GaTa₃C₂ (P6₃/mmc), isolated Cu solute atom; DFT-r2SCAN (remark: it replaces Ga; with a chemical potential of -0.29 eV for the replaced atom); heat of solution ΔH_sol from the pure element: 0.72 eV
ordered SrSn₀.₅Ge₀.₅Se₂ (P2/m); r2SCAN + spin-orbit coupling; SOC-induced valence-band spin splitting: 0.00 meV; k-linear spin-splitting coefficient of the valence band: 0.00 eV Å; magnitude of the conduction-band spin splitting: 0.00 meV; conduction-band spin-splitting constant α: 0.00 eV Å